Calculated properties

* AgMg$_2$InS$_4$ (I$\bar{4}$2m), $\mathrm{Zn_{In}}$ defect, optimal growth conditions for forming the defect: r2SCAN with HSE06 band edges (remark: further charges may be stable) defect formation energy at the valence band maximum (q = +1) 0.79 eV, defect formation energy at the valence band maximum (q = -1) 1.95 eV
* Y3Te2S (C2/m): r2SCAN+rVV10 mean Bader atomic volume of yttrium 16.7 Å3, mean Bader atomic volume of tellurium 39.2 Å3, mean Bader atomic volume of sulfur 28.4 Å3